DFT results

Nd2V2O4(SeO3)4·H2O [C2/c] by r2SCAN meta-GGA -> conduction-band effective mass 16.00 m0
I41md NbAs(001) on Fm-3m Fe3Si(100) by r2SCAN+rVV10 -> shortest distance across the interface 2.31 angstrom
CaMn2O4-type trimanganese tetraoxide by r2SCAN meta-GGA -> maximum local moment m_max 4.13 μ_B, saturation magnetization 0.00 T, lowest energy among non-FM spin configurations, referenced to FM -60 meV per magnetic atom [experimental value: Mn3O4 (body-centred tetragonal, I41/amd): saturation magnetisation = 0.274 T (0 K); Mn3O4 (hausmannite, I41/amd): ordered moment = 3.64 μB (for Mn, 4.7 K, octahedral B site)]
MoNiRu2 [P4/mmm] by r2SCAN meta-GGA -> mean Bader charge on molybdenum atoms 0.85 e, mean Bader charge on nickel atoms -0.20 e, mean Bader charge on ruthenium atoms -0.33 e
Zr11VO24 [P1] by r2SCAN+U -> conduction-band effective mass 25.00 m0
1T-ZrTe2 [P-3m1] by rev-vdW-DF2 -> atomic volume 29.7 Å3/atom
ScP3N6 [P-1], spin polarization neglected by r2SCAN+rVV10 -> atomic volume 10.7 Å3/atom
Mg2Pd4AuBi (11-20) surface [R-3m], 11.3 Å thin film by r2SCAN+SOC -> electronic density of states near the Fermi level (within about 0.2 eV) 0.427 states/eV per atom
Zn3BeSe4 [P-43m] by r2SCAN meta-GGA -> phononic thermal conductivity κph parallel to the crystallographic a axis at 300 K from the BTE at the r2SCAN level 15.97 W/m·K, BTE-calculated b-direction phonon thermal conductivity κph at 300 K in r2SCAN 15.97 W/m·K, c-axis lattice thermal conductivity at 300 K from the Boltzmann transport equation with r2SCAN 15.97 W/m·K, phonon mean-free-path at a normalised accumulated thermal conductivity of 0.5 at 300 K (Peierls–Boltzmann equation, r²SCAN) 125.0 nm, average LTC at 300 K excluding isotope scattering, from r2SCAN Boltzmann transport calculations 17.24 W/m·K, four-phonon scattering fraction for heat-carrying modes at 300 K from the Boltzmann transport equation with r2SCAN 13.2 %
InWO4 [Cmmm] by HSE06 hybrid DFT -> ion-clamped dielectric constant 4.77, refractive index 2.18, optical birefringence 0.285, below-gap reflectance 0.138, αe 9.66 Å³ per formula unit
Fe2GeI8 [C2/m] by r2SCAN+U+rVV10 shifted to the HSE06 gap -> calculated onset–gap separation (E_onset − E_gap) 0.03 eV, photon energy at which the direct absorption coefficient reaches 10 μm⁻¹ 2.02 eV, optical absorption coefficient for vertical transitions at a wavelength of 589 nm 12 per μm, theoretical maximum power conversion efficiency of a 0.5 μm thick solar cell from direct absorption 27.4 %
Cu2CdSiS3Se [Cm] by DFT (PBEsol) -> aggregate shear-wave velocity VS 2.475 km s⁻¹, Debye temperature from elastic wave velocities 307.3 K
TmBi2O4Cl [P4/mmm], electrons by HSE06 hybrid DFT -> (PF/τ)_max (300 K) 2.3 ×10¹⁰ W/(m K² s), (PF/τ)_max (600 K) 6.4 ×10¹⁰ W/(m K² s), (PF/τ)_max (900 K) 12 ×10¹⁰ W/(m K² s)
LuCoC2 [Amm2] by DFT-LDA -> E_form -0.45 eV per atom
KFeAuI5 [C2/c] by r2SCAN+U+rVV10 -> net magnetization 0.00 Bohr magnetons per atom
BeIn2Se4 [I-42m], at 600 K by r2SCAN+rVV10 -> median mean free path of heat-carrying phonons 48 nm, median group speed of heat-conducting phonon modes 2.0 km s⁻¹, thermal-conductivity-weighted median phonon lifetime 19 ps
Rb2AgBrCl3 [Amm2] by r2SCAN+rVV10 -> calculated energy band gap 0.61 eV
P-4m2 Ga2AsP(001) [zincblende (100)] on I-42d ZnGeP2(100), fit 4 by r2SCAN+rVV10 with HSE06 band edges (remark: not checked against measurements) -> valence band offset of Ga2AsP with respect to ZnGeP2 0.21 eV, conduction band offset of Ga2AsP with respect to ZnGeP2 0.11 eV
α-zinc metaphosphate (100) surface, terminated by a half-occupied layer of Zn over O, from the bulk band edges by HSE06 hybrid DFT -> conduction band minimum below the vacuum level 0.97 eV
Fe3TeO8 [P2] by r2SCAN+U -> electron DOS effective mass 0.62 m0, CB effective density of states at 300 K 1.2e+19 per cm³, energy distance to the next-lowest conduction band with the same spin orientation 2.41 eV, energy of the opposite-spin conduction band minimum above the CBM 1.64 eV, hole effective mass 1.4 m0, effective hole mass for density of states calculations 2.3 m0
InV2Cl6 [P-31m] by r2SCAN+U+rVV10 -> indium site moment -0.25 μ_B, vanadium site moment 2.39 μ_B, chlorine site moment -0.04 μ_B
Nb3GaC [Cmcm] by r2SCAN meta-GGA -> r2SCAN resistivity of a square wire of width 8 nm at 300 K, including any spin-orbit correction 50.9 micro-ohm cm, r2SCAN Drude scattering time τ of electrons at 300 K, including any SOC correction 9.0 fs, r2SCAN Ziman electron-phonon resistivity at 77 K, SOC-corrected where applicable 6.24 micro-ohm cm, unscreened free-carrier plasma energy (r2SCAN meta-GGA, any SOC correction included) 3.34 eV, temperature coefficient of the phonon-limited resistivity at 300 K (r2SCAN, with any spin-orbit correction) 0.390 % per K, resistivity anisotropy ρ_max/ρ_min 2.26
RuOI2 [Immm] by HSE06 hybrid DFT -> calculated Eg^dir 0.73 eV
La3Ru2Sn2 [Immm] by r2SCAN meta-GGA -> optical reflectivity R at 450 nm 48 %, optical reflectivity R at 550 nm 44 %, optical reflectivity R at 633 nm 45 %, optical reflectivity R at 650 nm 46 %
Ca3NS [C2/c] by r2SCAN meta-GGA -> electron count per formula unit in the interstitial region 0.30
Sr2CdPuO6 [P21/c] by r2SCAN+U -> atomic volume 14.8 Å3/atom
Sc12Cu5In [Immm] by r2SCAN meta-GGA -> N_3d(EF) of Sc in states/(eV·Sc atom) 0.79, N_3d(EF) of Cu in states/(eV·Cu atom) 0.089, N_5s(EF) of In in states/(eV·In atom) 0.013, N_5p(EF) of In in states/(eV·In atom) 0.31
α-quartz SiO2 [P3221], vacancy of Si next to interstitial H by PBE0 (remark: v_Si–H_i(-3) may not be converged) -> (2−/3−) triple acceptor level above the valence band 4.93 eV
Sr2CdAs2 [Cmc21] by r2SCAN+rVV10 -> mean onsite force constant of the strontium atoms 73 N/m, mean onsite force constant of the cadmium atoms 79 N/m, mean onsite force constant of the arsenic atoms 93 N/m
tetragonal NbP(001) grown on cubic ZrC(100) by r2SCAN+rVV10 -> shortest distance across the interface 2.14 angstrom
ZrNb6Cl18 [R-3] by r2SCAN+rVV10 -> calculated Eg^dir 0.94 eV
PbCd5S6 [R3] by DFT (PBEsol) -> calculated direct gap Eg,dir 1.522 eV